DFT results

Compound & Symmetry & System & Theory & QP gap E$_g$ from r2SCAN-based G0W0 [eV] & Smallest direct QP gap between same-spin bands from single-shot GW on r2SCAN [eV] & CBM spin splitting (G0W0, r²SCAN starting point) [eV] & Energy separation between the spin-up and spin-down valence band maxima in single-shot GW starting from r2SCAN [eV] \\
\hline
CdVO3 & Pnma & start: r²SCAN & G0W0 from r2SCAN & 2.10 & 2.17 & 0.05 & 2.45 \\